## SiP$_{2}$ (silicon diphosphide) in P2
r²SCAN+rVV10 results
cell volume V (Z = 7): 381.8 Å³

## ferroelectric LiTaO3 in R3c
AM05 results
cell volume V (hexagonal axes, Z = 6): 318.9 Å³

## ZrPtO4 in I41md
hybrid DFT (HSE06) results
unit cell volume (24 atoms): 282.6 Å³

## NbO2 in I41/amd
DFT (LDA) results
volume of the conventional unit cell (12 atoms): 134.9 Å³

## Co2P2O7 in P21/c
r²SCAN+U+rVV10 results
volume of the conventional unit cell (Z = 2): 234.1 Å³

## CaSiOSe$_{2}$ in P2$_{1}$2$_{1}$2$_{1}$
DFT (r2SCAN) results
conventional cell volume: 443.0 Å³
number of formula units Z: 4
volume per atom: 22.15 Å³

## RbCuZrTe3 in P21/m
r²SCAN+rVV10 results
cell volume (12 atoms): 379.0 Å³

## ordered Rb$_{0.5}$Na$_{0.5}$BF$_{4}$ in P$\bar{3}$
DFT (r2SCAN) results
unit cell volume (12 atoms): 177.8 Å³

## Fe$_{2}$CoPd in R3m
PET-OMat-S (machine-learned potential) results
volume of the unit cell (hexagonal axes, Z = 3): 151.9 Å³

## inverse perovskite Sc$_{3}$AlC
SevenNet-0 (machine-learned potential) results
unit cell volume (Z = 1): 91.86 Å³

## CrMnB in C2/c
DFT (r2SCAN) results
volume of the unit cell (Z = 8): 226.8 Å³
volume per atom: 9.450 Å³

## orthorhombic copper germanium selenide
DFT (PBEsol) results
cell volume: 253.2 Å³
number of formula units Z: 2

## inverse perovskite Sr$_{3}$GeO in Pnma
DFT (PBEsol) results
unit cell volume: 504.4 Å³
number of formula units Z: 4

## Ta4WV in P4/mmm
DFT (LDA) results
unit-cell volume: 96.69 Å³
number of formula units Z: 1

## K$_{2}$HgO$_{2}$ in I4/mmm
hybrid DFT (HSE06) results
volume of the unit cell: 217.8 Å³
number of formula units Z: 2

## MnPt$_{7}$ in R$\bar{3}$m
PET-OMat-S (machine-learned potential) results
cell volume (hexagonal axes): 370.7 Å³
number of atoms in the cell: 24
volume per atom: 15.45 Å³

## ZrTi$_{5}$Ga$_{2}$C$_{2}$ in Amm2
HISS results
cell volume: 287.2 Å³
number of formula units Z: 2
volume per atom: 14.36 Å³

## Sr$_{3}$LuIrO$_{6}$ in R$\bar{3}$c
DFT (r2SCAN) results
unit cell volume (hexagonal axes, 66 atoms): 933.2 Å³

## ordered Ba$_{0.5}$Sr$_{0.5}$GaH$_{5}$ in Imm2
DFT (PBEsol) results
cell volume V: 344.6 Å³
number of atoms in the cell: 28

## BaB$_{6}$ (barium hexaboride) in Pm$\bar{3}$m
PET-OMat-S (machine-learned potential) results
cell volume V: 78.16 Å³
number of formula units Z: 1
volume per atom: 11.17 Å³

## FeNiPd$_{2}$ in P4/mmm
DFT (r2SCAN) results
unit cell volume (Z = 1): 53.12 Å³

## GaAlAs2 in P3m1
GFN1-xTB (tight binding) results
unit cell volume: 182.5 Å³
number of atoms in the cell: 8
volume per atom: 22.81 Å³

## Ti$_{3}$RhCo$_{5}$Ir$_{3}$ in P2/m
PET-OMat-S (machine-learned potential) results
volume of the unit cell: 154.1 Å³
number of formula units Z: 1

## Y$_{3}$PtAl$_{3}$Si$_{2}$ in P$\bar{6}$2m
r²SCAN+rVV10 results
volume of the conventional unit cell: 172.8 Å³
number of formula units Z: 1